orthorhombic Nb3Cl7 (niobium chloride) (Cmce, orthorhombic) by r²SCAN -> elastic constant (C44) 17.2 GPa, elastic constant (C55) 26.3 GPa, elastic constant (C66) 14.1 GPa
C10H10BaO8S2 (C2/c) by r²SCAN+rVV10 -> elastic constant (C46) 1.8 GPa
Co2NiPd (P4/nmm) by r²SCAN -> elastic constant (C11) 378 GPa, elastic constant (C12) 84.0 GPa, elastic constant (C13) 161 GPa, elastic constant (C33) 258 GPa, elastic constant (C44) 119 GPa, elastic constant (C66) 45.7 GPa
MgCd2Se2S (Cmc21) by r²SCAN+rVV10 and r²SCAN -> elastic constant (C44) 13.6 GPa, elastic constant (C55) 13.6 GPa, elastic constant (C66) 15.2 GPa